{"formula": "La₂Sc₂Pb₂C", "sg": "I4/mmm", "xc": "DFT (LDA)", "formation energy [eV per atom]": -0.74}